r2SCAN predicts that a (20-1)-oriented Ba2Ca2Ni3C5 surface [C2/m] (a half-occupied layer of NiC termination above Ba) has an isotropic surface stress f (tensile positive) of 1.3 N/m.

r2SCAN gives La4In3Ge [Pmm2] a max. atomic-sphere spin moment ms of 0.19 μ_B.